{"compound": "γ-InSe", "space_group": "R3m, no. 160", "method": "rev-vdW-DF2", "total spin moment per formula unit [μB]": 0.00}
{"compound": "MgMnGe", "space_group": "P4/nmm", "method": "r2SCAN", "remark": "other calculations of this phase find no net moment", "total magnetization [μB per formula unit]": 2.61}
{"compound": "Sc6TeSe2", "space_group": "P2_1/c, no. 14", "method": "r2SCAN", "net moment per formula unit [μB]": 0.00}
{"compound": "HgIn2SeS3", "space_group": "Ima2, no. 46", "method": "r²SCAN+rVV10", "total magnetic moment [μB per formula unit]": 0.00}
{"compound": "ZrIrAs", "space_group": "P6_3mc, no. 186", "method": "r2SCAN", "magnetic moment [μB per formula unit]": 0.00}
{"compound": "KClO4", "space_group": "P4_12_12, no. 92", "method": "r2SCAN", "total spin moment [μB per formula unit]": 0.00}
{"compound": "Ru2CoNi3", "space_group": "P3m1, no. 156", "method": "PBEsol", "remark": "another spin order may be lower", "net magnetic moment [μB/formula unit]": 2.98}
{"compound": "SrP2Se6", "space_group": "Cmmm, no. 65", "method": "r2SCAN", "magnetic moment [μB/formula unit]": 0.00}
{"compound": "EuNiAl4", "space_group": "Pmma, no. 51", "method": "r2SCAN", "net magnetic moment [μB per formula unit]": 7.16}
{"compound": "Co2AlRh3S8", "space_group": "P4_332, no. 212", "method": "r²SCAN+rVV10", "total spin moment [μB/formula unit]": 0.00}
{"compound": "CsRb3Gd4O8", "space_group": "R-3m, no. 166", "method": "r2SCAN", "remark": "another spin order may be lower", "total spin moment [μB per formula unit]": 28.0}
{"compound": "MnFe2Pt9", "space_group": "P4/mmm", "method": "AM05", "remark": "not the ground state", "magnetic moment [μB per formula unit]": 13.07}